tetragonal HfAg2 (P4/nmm) by HISS => cell volume V 116.1 Å³, number of atoms in the cell 6
hexagonal ScMo2C3 (P6_3/mmc) by r2SCAN meta-GGA => cell volume V (Z = 2) 129.6 Å³, volume per atom 10.80 Å³
trigonal NiAgCu2 (P3m1) by PET-OMat-S (machine-learned potential) => cell volume V (Z = 1) 52.42 Å³, volume per atom 13.11 Å³
MnFe2Rh (I4/mmm) by DFT (PBEsol) (remark: doubtful) => cell volume V 94.75 Å³, number of formula units Z 2
tetragonal Sr2Sc2Sn2O (I4/mmm) by vdW-DF3-opt2 => cell volume V 345.4 Å³, number of atoms in the cell 14, volume per atom 24.67 Å³
VSn3S4Te4 (C2) by DFT (PBEsol) => cell volume V 640.8 Å³, number of formula units Z 2
GaAlBAs2P (P21) by HSE06 hybrid DFT => cell volume V 224.3 Å³, number of formula units Z 2
Hf2TiN2 (R-3m) by PET-OMAD-S (machine-learned potential) => cell volume V (hexagonal axes) 190.5 Å³, number of formula units Z 3
trigonal Ni2AgAl3 (P3m1) by PET-OMat-S (machine-learned potential) => cell volume V 84.79 Å³, number of formula units Z 1
Al5PBi2Sb2 (Imm2) by r2SCAN meta-GGA => cell volume V (20 atoms) 568.7 Å³
orthorhombic IrSeBr (Pmmn) by r2SCAN+rVV10 => cell volume V 140.2 Å³, number of atoms in the cell 6
tetragonal VRhAu (I4mm) by r2SCAN meta-GGA => cell volume V (6 atoms) 89.63 Å³, volume per atom 14.94 Å³
tetragonal lithium orthophosphate (I4/mmm) by SevenNet-0 (machine-learned potential) => cell volume V 128.9 Å³, number of formula units Z 2, volume per atom 8.053 Å³
tetragonal BaSrZr2O6 (P4/mmm) by CHGNet 0.3.0 (machine-learned potential) => cell volume V (10 atoms) 151.0 Å³, volume per atom 15.10 Å³
hexagonal K3SmGa3B12S12I (P6_322) by r2SCAN+D4 => cell volume V (Z = 2) 1327 Å³
orthorhombic Mo2RuNi (Cmmm) by OFR2 => cell volume V 109.4 Å³, number of formula units Z 2
tetragonal CsScReIr4Ge2 (P4/mmm) by r2SCAN meta-GGA => cell volume V 186.4 Å³, number of formula units Z 1
cubic GeSnO3 (Pm-3m) by DFT (PBEsol) => cell volume V (5 atoms) 64.45 Å³, volume per atom 12.89 Å³
cubic TiW7 (Im-3m) by r2SCAN meta-GGA => cell volume V 253.1 Å³, number of atoms in the cell 16
tetragonal MgIn2GeN4 (I-42m) by r2SCAN+rVV10+SOC => cell volume V 215.9 Å³, number of formula units Z 2, volume per atom 13.50 Å³
cubic PbZrO3 (Pm-3m) by AFQMC => cell volume V 71.02 Å³, number of atoms in the cell 5, volume per atom 14.20 Å³
MnGaGe (P4/nmm) by r2SCAN meta-GGA => cell volume V (Z = 2) 97.08 Å³
orthorhombic TiNb2Mo (Immm) by r2SCAN meta-GGA => cell volume V 136.4 Å³, number of formula units Z 2, volume per atom 17.05 Å³
hexagonal Zr3Fe2CoSn3 (P-62m) by r2SCAN meta-GGA => cell volume V 161.4 Å³, number of formula units Z 1